[DFT-r2SCAN] NbWMoMn (space group F-43m): wavelength of the reflectance dip = 540 nm, reflectance at the local minimum of the reflection spectrum = 59 %
[DFT-r2SCAN] LaRhCu (space group Imma): wavelength of the reflectance dip = 600 nm, reflectance at the local minimum of the reflection spectrum = 52 %